Simulation summary

formula & symmetry & method & elastic constant (C11) [GPa] & elastic constant (C12) [GPa] & elastic constant (C13) [GPa] & elastic constant (C33) [GPa] & elastic constant (C44) [GPa] & elastic constant (C66) [GPa] \\
\hline
hafnium tantalum boride (HfTa5B4) & P4/m, no. 83 & r2SCAN & 518 & 100 & 141 & 448 & 197 & 156 \\